| compound | space group | system | theory | remark | result |
|---|---|---|---|---|---|
| CsC4O3N2H4I | P-1, no. 2 | free carriers (electrons) | r2SCAN with spin–orbit coupling | The electrons are so heavy that they may hop rather than move in bands, which the calculation assumes | maximum power factor divided by relaxation time at 300 K 1.3 ×10¹⁰ W/(m K² s); maximum power factor divided by relaxation time at 600 K 0.99 ×10¹⁰ W/(m K² s); maximum power factor divided by relaxation time at 900 K 0.78 ×10¹⁰ W/(m K² s) |
| Bi6SeO12 | R-3 | Mg on Bi's site | r2SCAN with HSE06 band edges | further charges may be stable | (+1/-1) thermodynamic transition level above the valence band edge 0.90 eV; (+1/-1) thermodynamic transition level below the conduction band edge 2.13 eV |
| Ni2ZnGa | Fm-3m, no. 225 | hydrogen in an interstitial position (H(i)) | r2SCAN meta-GGA | in a cell of 16 atoms | H binding energy (one added atom) -0.81 eV; V(host + one H atom) − V(host) 4.0 Å^3 |
| K3LiNp2S6 | C2/m, no. 12 | - | HSE06 hybrid DFT | - | computed band-gap energy 2.54 eV |